Within r²SCAN+D4, hcp Gd [P63/mmc] is found to have a volume of the conventional unit cell (2 atoms) of 67.06 Å³. Within rev-vdW-DF2, CsRbPdIBr5 [Imm2] is found to have a cell volume of 611.6 Å³ and a number of formula units Z of 2. Ag2CsF6 [I422] was studied in r²SCAN, where its volume of the conventional unit cell equals 321.3 Å³ and its number of formula units Z equals 2. Within r²SCAN, SnAs2 [Pnnm] is found to have a conventional cell volume of 150.1 Å³ and a number of atoms in the cell of 6. SnGe3SSe3 [R3m] was studied in r²SCAN (remark: doubtful: it relaxed to a cell whose proportions differ from the given one's by over 8%), where its cell volume (hexagonal axes) equals 580.0 Å³ and its number of formula units Z equals 3. Within PBE, Ba6N2BiSb [P-6m2] is found to have a unit cell volume (Z = 1) of 342.8 Å³. Within PBEsol, Pb3SnSTe2Se [Pm] is found to have a cell volume (Z = 1) of 240.6 Å³ and a volume per atom of 30.07 Å³. Within SevenNet-l3i5 (machine-learned potential), Ti2N2O [C2/m] is found to have a unit cell volume (20 atoms) of 220.5 Å³ and a volume per atom of 11.03 Å³. Within r²SCAN, AlMoTaTi [P4mm] is found to have a unit cell volume of 65.48 Å³ and a number of formula units Z of 1. Ni2MoTi3 [P4/mmm] was studied in PBEsol, where its unit cell volume (6 atoms) equals 83.17 Å³ and its volume per atom equals 13.86 Å³. InBiCa2S5 [Cmc2_1] was studied in r²SCAN, where its cell volume equals 851.3 Å³, its number of formula units Z equals 4 and its volume per atom equals 23.65 Å³. Within r²SCAN, Bi2Zr7 [P-62m] is found to have a cell volume V of 214.0 Å³ and a number of atoms in the cell of 9.